Q: What does r2SCAN give for LaPdGa3 in #119?
A: The reflectance at a wavelength of 450 nm is 53 %, the reflectance at a wavelength of 550 nm is 51 %, the reflectance at a wavelength of 633 nm is 52 % and the reflectance at a wavelength of 650 nm is 52 %.

Task: estimate the r2SCAN result for MgHf2Ga2 in #127.
Answer: reflectance at a wavelength of 450 nm 49 %, reflectance at a wavelength of 550 nm 56 %, reflectance at a wavelength of 633 nm 58 % and reflectance at a wavelength of 650 nm 58 %